Within PBE+U, CdCoC2O6 (R-3) is found to have a conventional cell volume (hexagonal axes, Z = 3) of 323.7 Å³.
Mg5Ga (R32) was studied in MS0, where its conventional cell volume (hexagonal axes, Z = 3) equals 383.5 Å³.